DFT results

| Formula | Symmetry | Method | Result |
|---|---|---|---|
| FeGaAlRhO$_6$ | Cm, #8 | r2SCAN+U | conventional cell volume 214.2 Å³; number of formula units Z 2 |
| Ca$_3$Co$_4$Sn$_{13}$ | Pm$\bar{3}$n, #223 | r2SCAN meta-GGA | conventional cell volume 875.2 Å³; number of atoms in the cell 40; volume per atom 21.88 Å³ |